1. Cd6SnO8 [Fm-3m, cubic], neutral oxygen vacancy (V_O) (5-fold site), 30-atom cell, from the pure elements: MS0 (remark: doubtful: it includes the strain energy of another functional's geometry) E_f 3.5 eV
2. CsLiMgS2 [C2/m, monoclinic], neutral sulfur vacancy (V_S) (5-fold site), 30-atom cell, from the pure elements: vdW-DF2 (remark: doubtful: it includes the strain energy of another functional's geometry) E_f 4.8 eV
3. Pb4CdS5 [Immm, orthorhombic], neutral lead vacancy (V_Pb) (site 2 of 2), 30-atom cell, from the pure elements: SCAN (remark: doubtful: it includes the strain energy of another functional's geometry) E_f 2.5 eV
4. Rb2CdCl2Br2 [I4/mmm, tetragonal], neutral copper interstitial (Cu_i), 35-atom cell, from the pure elements: r2SCAN E_f 2.4 eV
5. Rh4Cu2B3 [Amm2], neutral B-on-Rh antisite (site 3 of 4), 36-atom cell, from the pure elements: HSE06 (remark: doubtful: it includes the strain energy of another functional's geometry) E_f 4.1 eV
6. Pd5SnSe2, neutral tin antisite on the selenium site (Sn_Se) in a sheet, 32-atom cell, from the pure elements: r2SCAN E_f 0.3 eV
7. NbRhCo4 [F-43m, cubic], neutral hydrogen interstitial (H_i), 24-atom cell, from the pure elements: HSE06 (remark: doubtful: it includes the strain energy of another functional's geometry) E_f -0.2 eV
8. NbMo2Se2Te4 [P3m1, trigonal], neutral tellurium vacancy (V_Te) (site 3 of 4), 36-atom cell, from the pure elements: r²SCAN+SOC (remark: doubtful: it includes the strain energy of another functional's geometry) E_f 2.5 eV
9. Ga5AlAs3Sb3 [Cm, monoclinic], neutral gallium vacancy (V_Ga) (site 4 of 5), 36-atom cell, from the pure elements: HSE06 (remark: doubtful: it includes the strain energy of another functional's geometry) E_f 3.6 eV
10. Mn [Cmcm, orthorhombic], neutral hydrogen interstitial (H_i), 24-atom cell, from the pure elements: LDA (remark: doubtful: it includes the strain energy of another functional's geometry) E_f -0.5 eV
11. Cd3ZnSe3Te [Pm, monoclinic], neutral zinc antisite on the cadmium site (Zn_Cd) (site 1 of 3), 32-atom cell, from the pure elements: r²SCAN+D3(BJ)-ATM E_f -0.1 eV
12. UPS [P4/nmm, tetragonal], neutral sulfur antisite on the phosphorus site (S_P), 24-atom cell, from the pure elements: PBEsol E_f -0.3 eV
13. Sn3Ge5Se5Te3 [Pm, monoclinic], neutral tin vacancy (V_Sn) (next to 2 Se and 1 Te), 32-atom cell, from the pure elements: OFR2 (remark: doubtful: it includes the strain energy of another functional's geometry) E_f 1.7 eV
14. Pt5AuZn2 [Pbam, orthorhombic], neutral gold vacancy (V_Au), 32-atom cell, from the pure elements: HSE06 (remark: doubtful: it includes the strain energy of another functional's geometry) E_f 1.3 eV
15. MgLa2Zn3Al4 [P-4m2, tetragonal], neutral magnesium antisite on the lanthanum site (Mg_La), 30-atom cell, from the pure elements: PET-OMat-S (machine-learned potential) E_f 2.5 eV
16. Nb2InN [P63/mmc, hexagonal], neutral indium vacancy (V_In), In-rich: r2SCAN E_f 1.8 eV